Simulation summary

Compound  Symmetry  Functional  Frequency of the lowest Γ-point optical mode (negative values denote imaginary frequencies) [cm-1]
Au$_{2}$Ag$_{3}$  R-3m  SevenNet-l3i5 (machine-learned potential)  29.24